optB88-vdW gives a (001) slab of RuNb$_{2}$ [I4/mmm] (19.1 Å slab) a vacuum work function of 4.24 eV. DFT (r2SCAN) gives a (011) slab of Ga$_{2}$Sc [Imma] a vacuum work function of 4.49 eV.